Simulation summary

Na2Sn(C2O4)2 (space group C2/c), electrons; r2SCAN + SOC; largest ratio of power factor to scattering time at room temperature 7.1 ×10¹⁰ W/(m K² s); largest ratio of power factor to scattering time at 600 K 9.1 ×10¹⁰ W/(m K² s); largest ratio of power factor to scattering time at 900 K 9.1 ×10¹⁰ W/(m K² s)
RbGaH₂AsO₄F₃ (space group C2/c, No. 15), negative charge carriers (e⁻); r2SCAN + SOC; largest ratio of power factor to scattering time at room temperature 3.1 ×10¹⁰ W/(m K² s); largest ratio of power factor to scattering time at 600 K 8.4 ×10¹⁰ W/(m K² s); largest ratio of power factor to scattering time at 900 K 15 ×10¹⁰ W/(m K² s)
double perovskite Cs₂NaHoCl₆, negative charge carriers (e⁻); r2SCAN + SOC; largest ratio of power factor to scattering time at room temperature 11 ×10¹⁰ W/(m K² s); largest ratio of power factor to scattering time at 600 K 25 ×10¹⁰ W/(m K² s); largest ratio of power factor to scattering time at 900 K 30 ×10¹⁰ W/(m K² s)
MgTiF₆ (space group R3̄, No. 148), negative charge carriers (e⁻); r2SCAN + SOC (remark: The electrons are so heavy that they may hop rather than move in bands, which the calculation assumes); largest ratio of power factor to scattering time at room temperature 7.6 ×10¹⁰ W/(m K² s); largest ratio of power factor to scattering time at 600 K 5.3 ×10¹⁰ W/(m K² s); largest ratio of power factor to scattering time at 900 K 3.9 ×10¹⁰ W/(m K² s)
K₂B₁₂H₁₂ (space group Fm3̄, No. 202), hole transport; r2SCAN + SOC (remark: The holes are so heavy that they may hop rather than move in bands, which the calculation assumes); largest ratio of power factor to scattering time at room temperature 8.3 ×10¹⁰ W/(m K² s); largest ratio of power factor to scattering time at 600 K 11 ×10¹⁰ W/(m K² s); largest ratio of power factor to scattering time at 900 K 14 ×10¹⁰ W/(m K² s)
BaMgF₄ (space group Cmcm, No. 63), negative charge carriers (e⁻); r2SCAN + SOC; largest ratio of power factor to scattering time at room temperature 3.0 ×10¹⁰ W/(m K² s); largest ratio of power factor to scattering time at 600 K 8.2 ×10¹⁰ W/(m K² s); largest ratio of power factor to scattering time at 900 K 15 ×10¹⁰ W/(m K² s)
LaBiO2Te (space group I4mm), holes; r2SCAN + SOC (remark: The undoped crystal's own electrons and holes change the coefficient by 10 μV/K or more up to 10¹⁸ per cm³ at 600 K and up to 10¹⁹ at 900 K, and the second set's often at heavier doping and lower temperature too. Those values hang on the gap, and on giving electrons and holes the same relaxation time. r2SCAN usually makes a gap too narrow. HSE06 gives these bands a gap of 1.01 eV); largest ratio of power factor to scattering time at room temperature 47 ×10¹⁰ W/(m K² s); largest ratio of power factor to scattering time at 600 K 91 ×10¹⁰ W/(m K² s); largest ratio of power factor to scattering time at 900 K 120 ×10¹⁰ W/(m K² s)
Rb₃(CO₃)F (space group R3̄c, No. 167), hole transport; r2SCAN + SOC (remark: The holes are so heavy that they may hop rather than move in bands, which the calculation assumes); largest ratio of power factor to scattering time at room temperature 3.6 ×10¹⁰ W/(m K² s); largest ratio of power factor to scattering time at 600 K 2.5 ×10¹⁰ W/(m K² s); largest ratio of power factor to scattering time at 900 K 1.8 ×10¹⁰ W/(m K² s)